Computed values

With r2SCAN, we obtain for tetragonal La2O2Se (I4/mmm) a Fröhlich coupling constant α for electrons of 2.83, an electron polaron binding energy of 110 meV, an e⁻ polaron eff. mass of 1.8 mₑ, a hole Fröhlich parameter αh of 3.13 and a hole polaron binding energy of 123 meV.
Calculations on triclinic ZrTi2O6 (P1) with r2SCAN yield a Fröhlich coupling constant α for electrons of 6.73, a hole Fröhlich parameter αh of 3.69, a hole polaron binding energy of 330 meV and an average energy of the polar longitudinal-optic modes of 85 meV.
Calculations on tetragonal ordered Mg0.5Cd0.5Te (P-4m2) with r²SCAN+rVV10 and r²SCAN yield a Fröhlich coupling constant α for electrons of 0.470, an electron polaron binding energy of 12 meV, an e⁻ polaron eff. mass of 0.17 mₑ, a hole Fröhlich parameter αh of 0.955, a hole polaron binding energy of 24 meV and an average energy of the polar longitudinal-optic modes of 25 meV.
Calculations on HfZrO4 (P-1) with r2SCAN yield a Fröhlich coupling constant α for electrons of 2.90, an electron polaron binding energy of 246 meV, an e⁻ polaron eff. mass of 3.7 mₑ and an average energy of the polar longitudinal-optic modes of 82 meV.
With r2SCAN, we obtain for tetragonal CdSiN2 (I-42d) a Fröhlich coupling constant α for electrons of 0.774, an electron polaron binding energy of 58 meV, an e⁻ polaron eff. mass of 0.37 mₑ, a hole Fröhlich parameter αh of 1.42, a hole polaron binding energy of 107 meV and a hole-polaron mass m_pol of 1.4 mₑ.
With r2SCAN, we obtain for monoclinic K2P2O5F2 (C2/c) a Fröhlich coupling constant α for electrons of 3.70, an electron polaron binding energy of 162 meV, an e⁻ polaron eff. mass of 1.3 mₑ, a hole Fröhlich parameter αh of 19.6 and an average energy of the polar longitudinal-optic modes of 42 meV.
With r2SCAN, we obtain for monoclinic Na2TiO3 (C2/c) a Fröhlich coupling constant α for electrons of 4.68, an electron polaron binding energy of 352 meV, a hole Fröhlich parameter αh of 4.45, a hole polaron binding energy of 334 meV and an average energy of the polar longitudinal-optic modes of 71 meV.
With r2SCAN, we obtain for trigonal AgScS2 (P-3m1) a Fröhlich coupling constant α for electrons of 1.25, an electron polaron binding energy of 38 meV, an e⁻ polaron eff. mass of 0.71 mₑ, a hole Fröhlich parameter αh of 1.09, a hole polaron binding energy of 33 meV and a hole-polaron mass m_pol of 0.58 mₑ.